Computed values

[DFT (r2SCAN)] Cd2OTe [No. 62]: mass density = 6.747 g/cm³, average nearest-neighbor distance ⟨dNN⟩ = 2.363 Å, unit cell dimension a = 6.396 Å, cell parameter along the b axis = 3.998 Å, average of the 5 shortest interatomic distances from the Te site = 2.976 Å
[DFT (r2SCAN)] CsS4Te2 [No. 1]: mass density = 3.54 g/cm³, cohesive energy Ec = 2.79 eV atom⁻¹
[DFT (r2SCAN)] Rb2CaThTe4 [P2/m]: mass density = 4.984 g/cm³, average nearest-neighbor distance ⟨dNN⟩ = 3.283 Å, unit cell dimension a = 8.011 Å, cell parameter along the b axis = 4.674 Å, lattice parameter c = 8.897 Å, angle between the a and c axes of the conventional cell = 107.6 °
[DFT (r2SCAN)] AlIrMnPt [No. 216]: mass density = 13.75 g/cm³, average nearest-neighbor distance ⟨dNN⟩ = 2.640 Å, unit cell dimension a = 6.097 Å, average of the 8 shortest interatomic distances from the Ir site = 2.640 Å
[HSE06+D3] In16S48Sc15Ti [No. 1]: mass density = 3.83 g/cm³, decomposition energy ΔEd (compound minus competing phases) = 53 meV per atom
[DFT (r2SCAN)] CuAlBPN4 [I-4]: mass density = 4.56 g/cm³, decomposition energy ΔEd (compound minus competing phases) = 132 meV per atom, cohesive energy Ec = 5.31 eV atom⁻¹
[DFT (r2SCAN)] MoRhSi [Pnma]: mass density = 9.01 g/cm³, decomposition energy ΔEd (compound minus competing phases) = 43 meV per atom, cohesive energy Ec = 5.83 eV atom⁻¹, density of states at the Fermi level = 0.25 per eV per atom
[r2SCAN+U+rVV10] CrFO [No. 59]: mass density = 4.50 g/cm³, decomposition energy ΔEd (compound minus competing phases) = 43 meV per atom
[r2SCAN+rVV10] amorphous Ge36As20Se25Te19 (remark: a learned potential made the glass): ρ = 4.890 g/cm³, Young's modulus = 26.938 GPa, average atomic coordination = 2.913, mean bond length ⟨d⟩ = 2.511 Å, energy of formation = -0.022 eV atom⁻¹
[DFT (r2SCAN)] Lu3RhO [R-3c]: mass density = 11.38 g/cm³, average nearest-neighbor distance ⟨dNN⟩ = 2.406 Å, unit cell dimension a = 6.457 Å, lattice parameter c = 15.62 Å, average of the 3 shortest interatomic distances from the Rh site = 2.646 Å
[DFT (r2SCAN)] Ti3SnO8 [Cmmm]: mass density = 4.99 g/cm³, decomposition energy ΔEd (compound minus competing phases) = 35 meV per atom, cohesive energy Ec = 6.26 eV atom⁻¹
[DFT (r2SCAN)] AgCa2Pt4Sb3 [No. 115]: mass density = 10.1 g/cm³